Computed values

| formula | space group | functional | remark | result |
|---|---|---|---|---|
| Ag2CdO4 | I41/a | r2SCAN + spin-orbit coupling | The undoped crystal's own electrons and holes change the coefficient by 10 μV/K or more up to 10¹⁹ per cm³ at 900 K, and the second set's often at heavier doping and lower temperature too. Those values, of which some even have their sign reversed, hang on the gap, and on giving electrons and holes the same relaxation time. r2SCAN usually makes a gap too narrow. HSE06 gives these bands a gap of 2.15 eV; The holes are so heavy that they may hop rather than move in bands, which the calculation assumes | intrinsic Seebeck coefficient at 600 K with DOS scattering -916 μV K⁻¹; intrinsic Seebeck coefficient at 900 K with DOS scattering -615 μV K⁻¹ |
| Ca3AsN | No. 221 | r2SCAN + spin-orbit coupling | The undoped crystal's own electrons and holes change the coefficient by 10 μV/K or more up to 10¹⁸ per cm³ at 900 K, and the second set's often at heavier doping and lower temperature too. Those values hang on the gap, and on giving electrons and holes the same relaxation time. r2SCAN usually makes a gap too narrow. HSE06 gives these bands a gap of 1.44 eV | intrinsic Seebeck coefficient at 600 K with DOS scattering 26 μV K⁻¹; intrinsic Seebeck coefficient at 900 K with DOS scattering -46 μV K⁻¹ |
| YIrSi3 | No. 107 | r2SCAN + spin-orbit coupling | The undoped crystal's own electrons and holes change the coefficient by 10 μV/K or more up to 10²¹ per cm³ at 300 K, up to 10²¹ at 600 K and up to 10²¹ at 900 K, and the second set's often at heavier doping and lower temperature too. Those values hang on the overlap, and on giving electrons and holes the same relaxation time. HSE06 gives these bands no gap | intrinsic Seebeck coefficient at 300 K with DOS scattering 8 μV K⁻¹; intrinsic Seebeck coefficient at 600 K with DOS scattering 11 μV K⁻¹; intrinsic Seebeck coefficient at 900 K with DOS scattering 14 μV K⁻¹ |
| Rh2Se3 | Pbcn | r2SCAN + spin-orbit coupling | The undoped crystal's own electrons and holes change the coefficient by 10 μV/K or more up to 10²⁰ per cm³ at 300 K, up to 10²⁰ at 600 K and up to 10²¹ at 900 K, and the second set's often at heavier doping and lower temperature too. Those values, of which some even have their sign reversed, hang on the overlap, and on giving electrons and holes the same relaxation time. r2SCAN can close a real gap. HSE06 gives these bands a gap of 0.20 eV | intrinsic Seebeck coefficient at 300 K with DOS scattering -2 μV K⁻¹; intrinsic Seebeck coefficient at 600 K with DOS scattering 7 μV K⁻¹; intrinsic Seebeck coefficient at 900 K with DOS scattering 13 μV K⁻¹ |
| half-Heusler TmNiSb | - | r2SCAN + spin-orbit coupling | The undoped crystal's own electrons and holes change the coefficient by 10 μV/K or more up to 10¹⁹ per cm³ at 600 K and up to 10²⁰ at 900 K, and the second set's often at heavier doping and lower temperature too. Those values hang on the gap, and on giving electrons and holes the same relaxation time. In the DFT code and without spin-orbit coupling, HSE06 gives these bands a gap of 0.41 eV | intrinsic Seebeck coefficient at 300 K with DOS scattering 517 μV K⁻¹; intrinsic Seebeck coefficient at 600 K with DOS scattering 261 μV K⁻¹; intrinsic Seebeck coefficient at 900 K with DOS scattering 170 μV K⁻¹ |
| IrP2 | No. 14 | r2SCAN + spin-orbit coupling | The undoped crystal's own electrons and holes change the coefficient by 10 μV/K or more up to 10¹⁹ per cm³ at 900 K, and the second set's often at heavier doping and lower temperature too. Those values hang on the gap, and on giving electrons and holes the same relaxation time. r2SCAN usually makes a gap too narrow. HSE06 gives these bands a gap of 1.17 eV | intrinsic Seebeck coefficient at 600 K with DOS scattering 140 μV K⁻¹; intrinsic Seebeck coefficient at 900 K with DOS scattering 28 μV K⁻¹ |
| Cu2ZnSiSe4 | I-4 | r2SCAN + spin-orbit coupling | The undoped crystal's own electrons and holes change the coefficient by 10 μV/K or more up to 10¹⁸ per cm³ at 900 K, and the second set's often at heavier doping and lower temperature too. Those values hang on the gap, and on giving electrons and holes the same relaxation time. r2SCAN usually makes a gap too narrow. HSE06 gives these bands a gap of 1.87 eV | intrinsic Seebeck coefficient at 600 K with DOS scattering -898 μV K⁻¹; intrinsic Seebeck coefficient at 900 K with DOS scattering -578 μV K⁻¹ |
| AgCd2InSe4 | No. 121 | r2SCAN + spin-orbit coupling | The undoped crystal's own electrons and holes change the coefficient by 10 μV/K or more up to 10¹⁹ per cm³ at 900 K, and the second set's often at heavier doping and lower temperature too. Those values hang on the gap, and on giving electrons and holes the same relaxation time. r2SCAN usually makes a gap too narrow. HSE06 gives these bands a gap of 1.13 eV | intrinsic Seebeck coefficient at 600 K with DOS scattering -518 μV K⁻¹; intrinsic Seebeck coefficient at 900 K with DOS scattering -331 μV K⁻¹ |
| ilmenite TiSnO3 | - | r2SCAN + spin-orbit coupling | - | intrinsic Seebeck coefficient at 900 K with DOS scattering 662 μV K⁻¹ |
| CaZnAs | C2/m | r2SCAN + spin-orbit coupling | The undoped crystal's own electrons and holes change the coefficient by 10 μV/K or more up to 10¹⁸ per cm³ at 600 K and up to 10¹⁹ at 900 K, and the second set's often at heavier doping and lower temperature too. Those values hang on the gap, and on giving electrons and holes the same relaxation time. r2SCAN usually makes a gap too narrow. HSE06 gives these bands a gap of 0.77 eV | intrinsic Seebeck coefficient at 300 K with DOS scattering -525 μV K⁻¹; intrinsic Seebeck coefficient at 600 K with DOS scattering -198 μV K⁻¹; intrinsic Seebeck coefficient at 900 K with DOS scattering -46 μV K⁻¹ |
| CaGe2 | No. 186 | HSE06 + spin-orbit coupling | - | intrinsic Seebeck coefficient at 300 K with DOS scattering 22 μV K⁻¹; intrinsic Seebeck coefficient at 600 K with DOS scattering 57 μV K⁻¹; intrinsic Seebeck coefficient at 900 K with DOS scattering 64 μV K⁻¹ |
| Ba2ZnSbN | No. 11 | HSE06 + spin-orbit coupling | - | intrinsic Seebeck coefficient at 600 K with DOS scattering 724 μV K⁻¹; intrinsic Seebeck coefficient at 900 K with DOS scattering 506 μV K⁻¹ |
| Bi2Se2S | No. 71 | r2SCAN + spin-orbit coupling | The undoped crystal's own electrons and holes change the coefficient by 10 μV/K or more up to 10¹⁹ per cm³ at 300 K, up to 10²⁰ at 600 K and up to 10²⁰ at 900 K, and the second set's often at heavier doping and lower temperature too. Those values, of which some even have their sign reversed, hang on the gap, and on giving electrons and holes the same relaxation time. r2SCAN usually makes a gap too narrow. HSE06 gives these bands a gap of 0.10 eV | intrinsic Seebeck coefficient at 300 K with DOS scattering -78 μV K⁻¹; intrinsic Seebeck coefficient at 600 K with DOS scattering -69 μV K⁻¹; intrinsic Seebeck coefficient at 900 K with DOS scattering -63 μV K⁻¹ |
| Ba2Ca2As2O | No. 139 | HSE06 + spin-orbit coupling | - | intrinsic Seebeck coefficient at 600 K with DOS scattering -263 μV K⁻¹; intrinsic Seebeck coefficient at 900 K with DOS scattering -238 μV K⁻¹ |
| shandite-type Co3InSnS2 | - | r2SCAN + spin-orbit coupling | The undoped crystal's own electrons and holes change the coefficient by 10 μV/K or more up to 10¹⁹ per cm³ at 300 K, up to 10²⁰ at 600 K and up to 10²¹ at 900 K, and the second set's often at heavier doping and lower temperature too. Those values hang on the gap, and on giving electrons and holes the same relaxation time. r2SCAN usually makes a gap too narrow. HSE06 gives these bands a gap of 0.62 eV | intrinsic Seebeck coefficient at 300 K with DOS scattering 414 μV K⁻¹; intrinsic Seebeck coefficient at 600 K with DOS scattering 218 μV K⁻¹; intrinsic Seebeck coefficient at 900 K with DOS scattering 137 μV K⁻¹ |
| Ag2MgSiSe3S | No. 8 | r2SCAN + spin-orbit coupling | - | intrinsic Seebeck coefficient at 900 K with DOS scattering -738 μV K⁻¹ |